Calculated properties

formula	space group	theory	wavelength (dip in reflectance) [nm]	reflectance (dip in reflectance) [%]
CaZn5	P6/mmm, No. 191	r2SCAN	470	61
Sc6Pd5Sn	Cmmm	r2SCAN	460	27
SrZr2Pt2	I4/mmm, No. 139	r2SCAN	660	40
BaFeGa3	Pm-3m	r2SCAN	550	49
Co2NiCuN	P4/mmm, No. 123	r2SCAN	420	37
SrMg5Ni2	Immm	r2SCAN	660	61
SrLaMg2	Fm-3m	r2SCAN	460	41
Th2Zn17-type Pr2Fe17	-	r2SCAN	460	52
Sr2CaAu6	P6/mmm	r2SCAN	420	32
CaLaPd5Sn2	P4/mmm, No. 123	r2SCAN	690	46
LaRu2Ge2B	P4/mmm, No. 123	r2SCAN	520	39
CrRh4Ir	Cmmm, No. 65	r2SCAN	390	71
Ba2Ir2Ge2B	C2/m, No. 12	r2SCAN	520	34
YZrAs2	P4/mmm, No. 123	r2SCAN	660	33
Sc4Rh12P	Im-3m	r2SCAN	520	51
Sc2CuGa3	Pmm2, No. 25	r2SCAN	420	44
ScVRu2	Fm-3m, No. 225	r2SCAN	520	56
PrCuIn	P-62m, No. 189	r2SCAN	440	48
LaY2Ga	P4/mmm, No. 123	r2SCAN	570	53
Sc2MnSnC	P4/mmm, No. 123	r2SCAN	600	42
RbPtGe2	Cmcm	r2SCAN	620	43
Ca2Ni3P4	P-4m2	r2SCAN	650	30
BaMg4In2	P42/mnm, No. 136	r2SCAN	490	65
SrCaAuZn	Amm2, No. 38	r2SCAN	420	45
Zr3PdC	Cmcm, No. 63	r2SCAN	400	36
La3Cu4Zn2	C2/m, No. 12	r2SCAN	420	41
NiSbSe	P213	r2SCAN	570	46
Ba2NiRhZn6	R-3m	r2SCAN	720	42
HfMoP	P-62m	r2SCAN	420	48
YRuB2	Pnma, No. 62	r2SCAN	460	41
Ca3PtZn8	R-3m, No. 166	r2SCAN	670	64
YMg4Ni2	P42/mnm, No. 136	r2SCAN	620	59